First-principles data

Q: What does r²SCAN+rVV10 and r²SCAN give for ordered Mg0.5Zn0.5Te [Pmn2_1]?
A: The Raman shift of the strongest line is 71 cm-1, the Raman peak area percent (strongest line) is 34, the scattering efficiency of the strongest Raman line is 49 ×10⁻⁹ per cm per sr, the differential Raman cross section per unit volume summed over all lines is 150 ×10⁻⁹ per cm per sr and the mean optical dielectric constant is 6.23.

Task: estimate the r2SCAN result for Li2SO4·H2O [P2_1].
Answer: Raman shift of the strongest line 1001 cm-1, Raman peak area percent (strongest line) 35, scattering efficiency of the strongest Raman line 48 ×10⁻⁹ per cm per sr, differential Raman cross section per unit volume summed over all lines 140 ×10⁻⁹ per cm per sr and mean optical dielectric constant 2.19

Task: estimate the r2SCAN result for WSc2Ba3O9 [P-3m1].
Answer: Raman shift of the strongest line 816 cm-1, Raman peak area percent (strongest line) 42, scattering efficiency of the strongest Raman line 280 ×10⁻⁹ per cm per sr, differential Raman cross section per unit volume summed over all lines 660 ×10⁻⁹ per cm per sr and mean optical dielectric constant 4.56

Task: estimate the r2SCAN result for Ag2CaGeS4 [I222].
Answer: Raman shift of the strongest line 356 cm-1, Raman peak area percent (strongest line) 55, scattering efficiency of the strongest Raman line 3500 ×10⁻⁹ per cm per sr, differential Raman cross section per unit volume summed over all lines 6400 ×10⁻⁹ per cm per sr and mean optical dielectric constant 6.27